Simulation summary

With DFT (LDA), we obtain for Ca2PdH4 in I4/mmm, no. 139 a conventional cell volume of 159.8 Å³ and a number of atoms in the cell of 14. With DFT (PBE), we obtain for V6GeSi in Pm-3, no. 200 a conventional cell volume of 106.0 Å³ and a number of atoms in the cell of 8. Calculations on cubic PbZrO3 in Pm-3m, no. 221 with DFT (LDA) yield a conventional cell volume of 69.37 Å³ and a number of formula units Z of 1. Calculations on V2MoCr in Fm-3m, no. 225 with AM05 yield a conventional cell volume of 208.4 Å³ and a number of atoms in the cell of 16.